| Compound | Space group | System | Method | Total spin moment per cell [μB] | Largest local magnetic moment (spin contribution) [μB] |
|---|---|---|---|---|---|
| Sr2OsO6 | P-3 | Na substituting for Sr, 1 in 6 | WC | 1 | 0.177 |